r²SCAN predicts that Au2Ga on AlAs(001) has an interface energy of 0.52 J/m².

r²SCAN gives CdAl2SiO6 [C2/c] a mean Bader basin volume (Cd) of 15.3 Å³, a mean Bader basin volume (Al) of 3.3 Å³, a mean Bader basin volume (Si) of 2.9 Å³ and a mean Bader basin volume (O) of 15.2 Å³.